| Compound | Space group | Case | Theory | Defect's formation energy in mid-gap, under the growth that favours it [eV] | Defect's formation energy in mid-gap on its cheapest site, under the growth that favours it [eV] |
|---|---|---|---|---|---|
| 4H-SiC | P63mc | W on Si's site | the study of a defect (r2SCAN, against HSE06's band edges) | 4.12 | 4.12 |